Computed values

crystal  space group  theory  remark  energy of mixing from Cd4SSe2Te and Zn4SSe2Te in the Amm2 structure [meV/atom]
Zn3CdSSe2Te  Pm  HSE06  doubtful: it includes the strain energy of another functional's geometry  17.10